First-principles data

compound; symmetry; functional; result; experiment
orthorhombic Mo2Mn4Zn5Al2B2; Cmmm; r2SCAN; "modulus of rigidity (G) 76 GPa; elastic modulus 189 GPa"; -
Cr2AlC MAX phase; P6_3/mmc; PBEsol; "modulus of rigidity (G) 146 GPa; elastic modulus 353 GPa"; shear modulus 121 GPa (ceramic), Young's modulus 299 GPa (polycrystal, parallel to compaction direction, sample density 4.95 g/cm3)
monoclinic lead scandium osmium oxide (Pb2ScOsO6); C2/m; r2SCAN; "modulus of rigidity (G) 71 GPa; elastic modulus 187 GPa"; -
L10 CoNi; P4/mmm; r2SCAN; "modulus of rigidity (G) 91 GPa; elastic modulus 240 GPa"; CoNi (fcc, Fm-3m): shear modulus 69.6 GPa, Young's modulus 183.4 GPa (tensile test)
monoclinic BaPt2GeBi; P2_1/m; r2SCAN; "modulus of rigidity (G) 26.8 GPa; elastic modulus 73.1 GPa; ν 0.36; ρ_calc 11.4 g/cm^3; bulk modulus under hydrostatic loading 88.3 GPa"; -
monoclinic CsTiO(NO3)3; P2_1; r2SCAN; "modulus of rigidity (G) 4 GPa; elastic modulus 9 GPa"; -
SrLa2Mn6Ge6; I4/mmm; r2SCAN; "modulus of rigidity (G) 52.9 GPa; elastic modulus 127 GPa; ν 0.20; ρ_calc 6.29 g/cm^3; bulk modulus under hydrostatic loading 71.6 GPa; elastic anisotropy index Aᵁ 0.15"; -
Heusler ErPd2Sn; -; r2SCAN; "modulus of rigidity (G) 29.0 GPa; elastic modulus 80.7 GPa; ν 0.39; ρ_calc 11 g/cm^3; bulk modulus under hydrostatic loading 124 GPa; elastic anisotropy index Aᵁ 0.15"; -
trigonal intermetallic BaMgPt2Ga2; P-3m1; r2SCAN; "modulus of rigidity (G) 30.9 GPa; elastic modulus 82.0 GPa; ν 0.33; ρ_calc 8.90 g/cm^3; bulk modulus under hydrostatic loading 76.8 GPa; elastic anisotropy index Aᵁ 0.70"; -
triclinic silver molybdenum oxide (Ag2MoO5); P-1; r2SCAN+U; "modulus of rigidity (G) 21 GPa; elastic modulus 58 GPa"; -
orthorhombic zirconium titanium gold nitride (ZrTiAuN); Cmcm; r2SCAN; "modulus of rigidity (G) 79.1 GPa; elastic modulus 208 GPa; ν 0.31; ρ_calc 9.94 g/cm^3; bulk modulus under hydrostatic loading 185 GPa; elastic anisotropy index Aᵁ 0.90"; -
Ba2MgSn6; P-3m1; r2SCAN; "modulus of rigidity (G) 19 GPa; elastic modulus 49 GPa"; -
LaIrSi2; Cmcm; r2SCAN; "modulus of rigidity (G) 55.4 GPa; elastic modulus 145 GPa; ν 0.31; ρ_calc 8.26 g/cm^3; bulk modulus under hydrostatic loading 128 GPa; elastic anisotropy index Aᵁ 0.21"; -
tetragonal rubidium barium tantalum oxide (RbBa2Ta3O10); P4/mmm; r2SCAN; "modulus of rigidity (G) 31 GPa; elastic modulus 83 GPa"; -
hexagonal intermetallic HoAuIn; P-62m; r2SCAN; "modulus of rigidity (G) 41.5 GPa; elastic modulus 109 GPa; ν 0.31; ρ_calc 11.8 g/cm^3; bulk modulus under hydrostatic loading 94.8 GPa; elastic anisotropy index Aᵁ 2.3"; -
rhombohedral lutetium bismuth oxide (LuBi3O6); R-3; r2SCAN; "modulus of rigidity (G) 34.7 GPa; elastic modulus 87.3 GPa; ν 0.26; ρ_calc 8.83 g/cm^3; bulk modulus under hydrostatic loading 60.1 GPa; elastic anisotropy index Aᵁ 0.15"; -